Calculated properties

RhIrAl2 (P4/mmm, no. 123); r2SCAN meta-GGA; reflectance (450 nm): 42 %; reflectance (550 nm): 44 %; reflectance (633 nm): 46 %; reflectance (650 nm): 47 %
BaGe6 (Cmcm); r2SCAN meta-GGA; highest phonon energy: 30 meV